DFT results

orthorhombic Nb₃B₄ in Immm, +2.4% uniaxial strain along [100] by r2SCAN -> density of states within about 0.2 eV of the Fermi level 0.276 states/eV per atom, energy relative to the unstrained cell 9.087 meV/atom, uniaxial stress, positive in tension 11.51 GPa